[r2SCAN] orthorhombic BeAsP (space group Pna2₁), carriers: holes, per-atom: 0.1 (remark: the doped crystal may be unstable): superconducting temperature with 0.1 holes per atom in r2SCAN = 36.3 K, superconducting temperature by anisotropic theory with 0.1 holes per atom in r2SCAN = 36.3 K, electron-phonon coupling λ with 0.1 holes per atom in r2SCAN = 1.62, logarithmic mean energy of the phonons that couple with 0.1 holes per atom in r2SCAN = 20.2 meV